Simulation summary

- NaCuAl$_{2}$Te$_{4}$ (sodium copper aluminum telluride) in P2$_{1}$/m: r2SCAN+rVV10 volume 30.0 Å3/atom